1. Sc2Sn7 (I-4m2): r2SCAN energy relative to the most stable decomposition products 50 meV/atom, density of states at the Fermi level 0.45 per eV per atom
2. KBrCl2 (Pbca): r²SCAN+rVV10 energy relative to the most stable decomposition products -45 meV/atom
3. KTl2GaF6 (R-3): r²SCAN+rVV10 energy relative to the most stable decomposition products -7 meV/atom
4. NiCr2Se2S2 (C2/m): r2SCAN energy relative to the most stable decomposition products 22 meV/atom
5. MnCrO4 (P2_1/c): r²SCAN+U energy relative to the most stable decomposition products 15 meV/atom
6. VMnNi6 (P4/mmm): r²SCAN+rVV10 energy relative to the most stable decomposition products 10 meV/atom, E_coh 4.94 eV atom⁻¹, density of states at the Fermi level 0.60 per eV per atom
7. MnRhO3 (R3): r²SCAN+U energy relative to the most stable decomposition products 18 meV/atom
8. Sr2SnP2 (Pnma): r²SCAN+rVV10 energy relative to the most stable decomposition products 81 meV/atom
9. Lu2BeO4 (P21/m): r2SCAN energy relative to the most stable decomposition products 56 meV/atom
10. TlGa2ClF6 (Cm): r2SCAN energy relative to the most stable decomposition products 24 meV/atom
11. GaSe (C2/m): HSE06+D3 energy relative to the most stable decomposition products 45 meV/atom
12. Ce8B4C5N3 (Cm): r²SCAN+rVV10 energy relative to the most stable decomposition products 35 meV/atom, density of states at the Fermi level 0.52 per eV per atom
13. SrS2 (C2/c): r2SCAN energy relative to the most stable decomposition products 26 meV/atom
14. Ta6C3S (R-3m): r²SCAN+rVV10 energy relative to the most stable decomposition products 26 meV/atom, density of states at the Fermi level 0.28 per eV per atom
15. SrCoO2 (Cmcm): r²SCAN+U energy relative to the most stable decomposition products -17 meV/atom
16. As2O3Te2Cl8 (I-4): r²SCAN+rVV10 energy relative to the most stable decomposition products 39 meV/atom